{"compound": "hexagonal Ta4AlC3(0001)/hexagonal AlN(0001)A", "method": "r2SCAN+rVV10", "remark": "this method failed a lab check: work of separation", "work of separation (WoS) [J m-2]": 4.15}
{"compound": "tetragonal Cu2S(100)/cubic AlSb(110)", "method": "r2SCAN+rVV10", "work of separation (WoS) [J m-2]": 0.64, "closest atomic contact across the interface [angstrom]": 2.23, "potential step due to the interface dipole [eV]": 0.33}
{"compound": "Fm-3m Ag(111) on Im-3m W(111), fit 3", "method": "r2SCAN+rVV10", "work of separation (WoS) [J m-2]": 2.78, "closest atomic contact across the interface [angstrom]": 2.69, "Φ(Ag) − Φ(W) [eV]": 0.139}
{"compound": "orthorhombic YF3(010)/monoclinic HfS3(001)", "method": "r2SCAN+rVV10", "work of separation (WoS) [J m-2]": 0.28, "closest atomic contact across the interface [angstrom]": 2.93, "potential step due to the interface dipole [eV]": 0.35}
{"compound": "fcc Ni(111)/cubic TiN(100)", "method": "r2SCAN+rVV10", "work of separation (WoS) [J m-2]": 2.56, "closest atomic contact across the interface [angstrom]": 2.00, "Φ(Ni) − Φ(TiN) [eV]": 2.05}
{"compound": "Pm-3m Sc3InN(111) on C2/m NbTe2(20-1)", "method": "r2SCAN+rVV10", "work of separation (WoS) [J m-2]": 1.71, "closest atomic contact across the interface [angstrom]": 2.90, "Φ(Sc3InN) − Φ(NbTe2) [eV]": -0.971}
{"compound": "trigonal BaMg2Bi2(0001)/orthorhombic CsO(010), coincidence cell 2", "method": "r2SCAN+rVV10", "work of separation (WoS) [J m-2]": 0.790, "closest atomic contact across the interface [angstrom]": 1.99, "potential step due to the interface dipole [eV]": 2.26}
{"compound": "Sn(100)/HfC(001)", "method": "r2SCAN+rVV10", "interfacial cleavage energy [J m-2]": 1.34, "work of adhesion (capped at twice the metal surface energy) [J m-2]": 1.19, "wetting angle θ [deg]": 0, "interface distance d_int [angstrom]": 2.52}
{"compound": "P4/mmm NbIr(110) on Fm-3m LaSe(100)", "method": "r2SCAN+rVV10", "work of separation (WoS) [J m-2]": 2.35, "closest atomic contact across the interface [angstrom]": 2.74, "Φ(NbIr) − Φ(LaSe) [eV]": 2.27}
{"compound": "Cu(001) on MgF2(110) (rutile structure)", "method": "r2SCAN+rVV10", "remark": "this method failed a lab check: a work of adhesion's change between two substrates", "interfacial cleavage energy [J m-2]": 0.580, "work of adhesion (capped at twice the metal surface energy) [J m-2]": 0.577, "wetting angle θ [deg]": 136}
{"compound": "hexagonal NbB2(10-11)/tetragonal CdZnTe2(100) [zincblende (110)]", "method": "r2SCAN+rVV10", "remark": "this method failed a lab check: work of separation", "work of separation (WoS) [J m-2]": 0.98}
{"compound": "Pb(111)/PdSi(111)", "method": "r2SCAN+rVV10", "interfacial cleavage energy [J m-2]": 1.39, "work of adhesion (capped at twice the metal surface energy) [J m-2]": 0.93, "wetting angle θ [deg]": 0, "interface distance d_int [angstrom]": 1.89}